First-principles data

r2SCAN+rVV10 gives a-In0.83W0.17O1.75 (remark: a learned potential made the glass) a vibrational entropy at 300 K of 2.68 k_B per atom and a zero-point energy of 63.5 meV/atom.

DFT (r2SCAN) gives monoclinic Nb6C5 an isochoric heat capacity (50 K) of 20 J/(mol K), an isochoric heat capacity (100 K) of 79 J/(mol K), an isochoric heat capacity (200 K) of 157 J/(mol K), an isochoric heat capacity (298 K) of 202 J/(mol K), an isochoric heat capacity (600 K) of 252 J/(mol K) and an isochoric heat capacity (1000 K) of 266 J/(mol K).

PBEsol+DMFT predicts that tetragonal YNiHgSi2 (space group I-4m2, #119) has an electronic heat capacity coefficient γ of 2.935 mJ/(mol K²).

DFT (r2SCAN) gives monoclinic RuRh2Pt (space group C2/m, #12) an energy above hull of 32 meV/atom, a cohesive energy of 5.72 eV/atom, a states at Fermi level of 1.04 per eV per atom, an unenhanced Sommerfeld coefficient of 9.80 mJ/(mol K²), a density of 14.85 g/cm³ and a formation energy with spin-orbit coupling of -0.011 eV/atom.